First-principles data

LiFeV(PO4)2(OH)2 (space group P1) was studied in r2SCAN+U, where its unit cell volume (17 atoms) equals 175.8 Å³.

orthorhombic K2CrO4 (space group Pnma, #62) was studied in r2SCAN, where its volume of the unit cell equals 461.7 Å³ and its number of formula units Z equals 4.

Within PW91, rhombohedral MoIr (space group R-3m, #166) is found to have a unit cell volume (hexagonal axes) of 91.00 Å³ and a number of atoms in the cell of 6.

Co6ZnGaSn4 (space group P6/mmm) was studied in MACE-MPA-0 (machine-learned potential), where its volume of the unit cell equals 195.8 Å³, its number of formula units Z equals 1 and its volume per atom equals 16.31 Å³.

hcp Y (space group P63/mmc) was studied in CHGNet 0.3.0 (machine-learned potential), where its cell volume equals 65.82 Å³, its number of atoms in the cell equals 2 and its volume per atom equals 32.91 Å³.

Within SevenNet-0 (machine-learned potential), orthorhombic Al4ZrGeO10 (space group Amm2, #38) is found to have a unit cell volume of 346.8 Å³ and a number of formula units Z of 2.

1T-HfS2 (space group P-3m1) was studied in PBE+D3(BJ), where its volume of the unit cell equals 64.54 Å³ and its number of atoms in the cell equals 3.

triclinic C52H46S4 (space group P-1, #2) was studied in r2SCAN+rVV10, where its conventional cell volume equals 1052 Å³ and its number of formula units Z equals 1.

Within r2SCAN+U, pyrochlore Y2V2O7 is found to have a cell volume V of 1001 Å³ and a number of atoms in the cell of 88.

Within TM, tetragonal CsAuC2 (space group P4_2/mmc, #131) is found to have a cell volume V (Z = 2) of 226.7 Å³.

LaLuAl2O6 (space group I-42m) was studied in MACE-MPA-0 (machine-learned potential), where its unit cell volume equals 211.8 Å³, its number of formula units Z equals 2 and its volume per atom equals 10.59 Å³.

cubic NaAg3HfS4 (space group P-43m, #215) was studied in MACE-MPA-0+D3(BJ) (machine-learned potential), where its unit cell volume (Z = 1) equals 220.7 Å³.

Within PET-MAD-S 1.6 (machine-learned potential), monoclinic Zr3Se4 (space group C2/m, #12) is found to have a unit cell volume (Z = 2) of 322.2 Å³ and a volume per atom of 23.01 Å³.

Within r2SCAN, orthorhombic TaCuAl (space group Amm2, #38) is found to have a cell volume V of 344.4 Å³ and a number of formula units Z of 8.

Within PBEsol, HfWO5 (space group Pm) is found to have a unit cell volume (Z = 1) of 95.17 Å³.

Within HSEsol, hexagonal Hf4N2AsTe (space group P-6m2, #187) is found to have a conventional cell volume of 125.4 Å³ and a number of formula units Z of 1.

Within r2SCAN, hexagonal CaPt5 (space group P6/mmm, #191) is found to have a cell volume V of 108.8 Å³, a number of atoms in the cell of 6 and a volume per atom of 18.14 Å³.

monoclinic Ga15AlO16(OH)16 (space group P2, #3) was studied in r2SCAN, where its volume of the conventional unit cell (64 atoms) equals 493.4 Å³.

Ga6PN5 (space group P31m) was studied in PBEsol, where its volume of the unit cell (12 atoms) equals 151.0 Å³.

cubic Ho3WN4 (space group Pm-3m, #221) was studied in r2SCAN, where its unit cell volume equals 104.6 Å³, its number of formula units Z equals 1 and its volume per atom equals 13.08 Å³.

Within PET-OMAD-S (machine-learned potential), trigonal ordered Ga0.5Sc0.5N (space group P3m1, #156) is found to have a volume of the conventional unit cell of 51.07 Å³ and a number of atoms in the cell of 4.

trigonal LaFe2O6 (space group P-31m, #162) was studied in r2SCAN, where its volume of the conventional unit cell (Z = 1) equals 107.6 Å³.

Within r2SCAN+rVV10, monoclinic CuScSeS (space group C2/m, #12) is found to have a cell volume V of 308.6 Å³, a number of formula units Z of 4 and a volume per atom of 19.29 Å³.

WMoTe2Se2 (space group P-6m2) was studied in r2SCAN+rVV10, where its unit cell volume equals 138.1 Å³ and its number of atoms in the cell equals 6.

Ti2InC (space group P63/mmc) was studied in PBE, where its volume of the conventional unit cell equals 121.6 Å³ and its number of formula units Z equals 2.

Within r2SCAN, Ca2Au3 (space group I4/mmm) is found to have a unit cell volume (Z = 2) of 222.7 Å³ and a volume per atom of 22.27 Å³.

Within PBEsol, monoclinic KRuO3 (space group P2_1/m, #11) (remark: doubtful) is found to have a unit-cell volume (10 atoms) of 140.2 Å³ and a volume per atom of 14.02 Å³.

orthorhombic ZrTiGe2 (space group Amm2, #38) was studied in PBE, where its unit cell volume equals 143.1 Å³ and its number of formula units Z equals 2.

orthorhombic TiNb2 (space group Cmcm, #63) was studied in HSE06, where its unit cell volume (Z = 4) equals 210.2 Å³ and its volume per atom equals 17.51 Å³.

Within PBEsol, monoclinic Ti2SiO6 (space group C2, #5) is found to have a cell volume of 303.0 Å³ and a number of atoms in the cell of 18.

orthorhombic RhCu2 (space group Cmcm, #63) was studied in r2SCAN, where its unit cell volume (Z = 4) equals 148.8 Å³.

Within HSE06, InGeTe (space group R-3m) is found to have a unit cell volume (hexagonal axes) of 593.8 Å³ and a number of atoms in the cell of 18.